Task: estimate the r2SCAN+rVV10 result for C6H4O2NCl (nitrochlorobenzene) (P-1).
Answer: electron mass (at 32° from [011]) 1.2 m_e, electron mass (at 16° from [01−1]) 3.0 m_e and electron mass (at 4° from a) 13 m_e

Q: What does r2SCAN+rVV10 give for CdHCl3 (P2_1/m)?
A: The electron mass (along b) is 0.41 m_e, the electron mass (at 2° from [101]) is 0.42 m_e and the electron mass (at 17° from [10−1]) is 0.51 m_e.

Q: What does r2SCAN+U give for Y4NiMn3O12 (P-1)?
A: The electron mass (at 19° from the normal to the ac plane) is 1.1 m_e, the electron mass (at 3° from c) is 1.2 m_e and the electron mass (at 19° from a) is 1.4 m_e.

Q: What does r2SCAN+rVV10 give for Rb2NiCrSe4 (Fddd)?
A: The electron mass (along a) is 16 m_e, the electron mass (along b) is 21 m_e and the electron mass (along c) is 30 m_e.

Q: What does r2SCAN+rVV10 give for Li2CaPuCl8 (P-1)?
A: The electron mass (at 9° from the normal to the ab plane) is 44 m_e.

Task: estimate the DFT-r2SCAN result for Ag5BiS4 (Pmmn).
Answer: electron mass (along b) 0.17 m_e, electron mass (along c) 0.24 m_e and electron mass (along a) 0.63 m_e

Q: What does DFT-r2SCAN give for Li2CeBiS4 (P2/m)?
A: The electron mass (along b) is 0.28 m_e, the electron mass (at 2° from c) is 0.86 m_e and the electron mass (at 2° from the normal to the bc plane) is 11 m_e.

Task: estimate the r2SCAN+U+rVV10 result for KCaMoCl6 (P-31c).
Answer: electron mass (in the ab plane) 16 m_e and electron mass (along c) 38 m_e

Q: What does DFT-r2SCAN give for RaRuF6 (R-3m)?
A: The electron mass (in the ab plane) is 26 m_e and the electron mass (along c) is 17 m_e.

Q: What does DFT-r2SCAN give for RbH2PO4 (rubidium dihydrogen phosphate) (I-42d)?
A: The electron mass (in the ab plane) is 0.49 m_e and the electron mass (along c) is 0.54 m_e.

Q: What does DFT-r2SCAN give for AgCuGa2Se4 (I-4)?
A: The electron mass (in the ab plane) is 0.099 m_e and the electron mass (along c) is 0.088 m_e.

Task: estimate the r2SCAN+rVV10 result for PtHBr (Ama2).
Answer: electron mass (along c) 0.68 m_e, electron mass (along a) 0.87 m_e and electron mass (along b) 3.1 m_e

Task: estimate the r2SCAN+U result for CsMnCr2O8 (P-1).
Answer: electron mass (at 19° from a) 12 m_e and electron mass (at 19° from the normal to the ac plane) 29 m_e

Task: estimate the r2SCAN+rVV10 result for RaCaCl4 (P2/c).
Answer: electron mass (at 9° from the normal to the bc plane) 0.41 m_e, electron mass (at 9° from c) 0.42 m_e and electron mass (along b) 0.43 m_e

Q: What does r2SCAN+rVV10 give for Ca2MgBiSb (Cmc2_1)?
A: The electron mass (along a) is 0.14 m_e, the electron mass (along c) is 0.79 m_e and the electron mass (along b) is 0.92 m_e.

Q: What does DFT-r2SCAN give for Sr2(CN2)Cl2 (C2/m)?
A: The electron mass (along b) is 0.43 m_e, the electron mass (at 21° from the normal to the bc plane) is 0.50 m_e and the electron mass (at 21° from c) is 0.63 m_e.